Simulation summary

## MgRhBi2 in #164
DFT-r2SCAN results
Rh 4d partial density of states at the Fermi level per eV per Rh atom: 0.36
Bi 6s partial density of states at the Fermi level per eV per Bi atom: 0.025
Bi 6p partial density of states at the Fermi level per eV per Bi atom: 0.47

## LuFe4Al8 in I4/mmm
DFT-r2SCAN results
Lu 5d partial density of states at the Fermi level per eV per Lu atom: 0.49
Lu 4f partial density of states at the Fermi level per eV per Lu atom: 0.003
Fe 3d partial density of states at the Fermi level per eV per Fe atom: 0.83
Al 3p partial density of states at the Fermi level per eV per Al atom: 0.18

## Sr3Zn8In3 in #71
DFT-r2SCAN results
Sr 4d partial density of states at the Fermi level per eV per Sr atom: 0.71
Zn 3d partial density of states at the Fermi level per eV per Zn atom: 0.007
In 5s partial density of states at the Fermi level per eV per In atom: 0.057
In 5p partial density of states at the Fermi level per eV per In atom: 0.40

## CrV3O10 in P-4m2
r²SCAN+U+rVV10 results
Cr 3d partial density of states at the Fermi level per eV per Cr atom: 1.08
V 3d partial density of states at the Fermi level per eV per V atom: 0.29
O 2p partial density of states at the Fermi level per eV per O atom: 0.095

## Hf2C in #166
DFT-r2SCAN results
Hf 5d partial density of states at the Fermi level per eV per Hf atom: 0.83
C 2p partial density of states at the Fermi level per eV per C atom: 0.087

## FeRh2Ir8 in #12
DFT-r2SCAN results
Fe 3d partial density of states at the Fermi level per eV per Fe atom: 0.69
Rh 4d partial density of states at the Fermi level per eV per Rh atom: 1.13
Ir 5d partial density of states at the Fermi level per eV per Ir atom: 0.87

## Ag3Au4In2 in C2/m
DFT-r2SCAN results
Ag 4d partial density of states at the Fermi level per eV per Ag atom: 0.051
Au 5d partial density of states at the Fermi level per eV per Au atom: 0.086
In 5s partial density of states at the Fermi level per eV per In atom: 0.15
In 5p partial density of states at the Fermi level per eV per In atom: 0.45

## NbNi12Sn3 in #123
DFT-r2SCAN results
Nb 4d partial density of states at the Fermi level per eV per Nb atom: 0.15
Ni 3d partial density of states at the Fermi level per eV per Ni atom: 0.23
Sn 5s partial density of states at the Fermi level per eV per Sn atom: 0.003
Sn 5p partial density of states at the Fermi level per eV per Sn atom: 0.19

## CoIr2 in Cmcm
DFT-r2SCAN results
Co 3d partial density of states at the Fermi level per eV per Co atom: 0.83
Ir 5d partial density of states at the Fermi level per eV per Ir atom: 0.66

## Pd4SnSb in #12
DFT-r2SCAN results
Pd 4d partial density of states at the Fermi level per eV per Pd atom: 0.28
Sn 5s partial density of states at the Fermi level per eV per Sn atom: 0.10
Sn 5p partial density of states at the Fermi level per eV per Sn atom: 0.47
Sb 5s partial density of states at the Fermi level per eV per Sb atom: 0.089
Sb 5p partial density of states at the Fermi level per eV per Sb atom: 0.50

## ScTi5C6 in #12
DFT-r2SCAN results
Sc 3d partial density of states at the Fermi level per eV per Sc atom: 0.15
Ti 3d partial density of states at the Fermi level per eV per Ti atom: 0.16
C 2p partial density of states at the Fermi level per eV per C atom: 0.27

## La2Pt3CuSn4 in #115
DFT-r2SCAN results
La 5d partial density of states at the Fermi level per eV per La atom: 0.63
La 4f partial density of states at the Fermi level per eV per La atom: 0.11
Pt 5d partial density of states at the Fermi level per eV per Pt atom: 0.21
Cu 3d partial density of states at the Fermi level per eV per Cu atom: 0.10
Sn 5s partial density of states at the Fermi level per eV per Sn atom: 0.042
Sn 5p partial density of states at the Fermi level per eV per Sn atom: 0.34